At the DFT (r2SCAN) level, tetragonal Mn$_5$SiB$_2$ (space group #140) shows a G of 135 GPa and a Young's modulus of 317 GPa.
According to DFT (r2SCAN), orthorhombic Ag$_2$HgSiS$_4$ (space group #33) has a G of 15 GPa and a Young's modulus of 43 GPa.
According to DFT (r2SCAN), Pd3S2 (space group R32) has a G of 33.9 GPa, a Young's modulus of 92.6 GPa, a ν of 0.36, a density of 7.41 g/cm³, a bulk modulus of elasticity of 113 GPa and a universal elastic anisotropy index of 0.58.
According to DFT (r2SCAN), hexagonal Mg$_2$RuSi (space group #194) has a G of 52.0 GPa, a Young's modulus of 133 GPa, a ν of 0.27, a density of 4.38 g/cm³, a bulk modulus of elasticity of 88.2 GPa and a universal elastic anisotropy index of 0.63.
According to DFT (r2SCAN), tetragonal HfRh$_3$Al$_2$ (space group #123) has a G of 96.2 GPa, a Young's modulus of 250 GPa, a ν of 0.30, a density of 10.3 g/cm³, a bulk modulus of elasticity of 205 GPa and a universal elastic anisotropy index of 0.22.
At the DFT (r2SCAN) level, monoclinic Mg$_3$WO$_6$ (space group #14) shows a G of 89.2 GPa, a Young's modulus of 225 GPa, a ν of 0.26, a density of 5.74 g/cm³, a bulk modulus of elasticity of 153 GPa and a universal elastic anisotropy index of 0.13.
At the r2SCAN+rVV10 level, trigonal Ni$_2$AlGe$_2$ (space group #156) shows a G of 49 GPa and a Young's modulus of 132 GPa.
At the r2SCAN+U+rVV10 level, CuO (space group C2/c) shows a G of 59 GPa and a Young's modulus of 155 GPa.
At the r2SCAN+rVV10 level, Co3SnBi (space group Pnma) shows a G of 56 GPa and a Young's modulus of 146 GPa.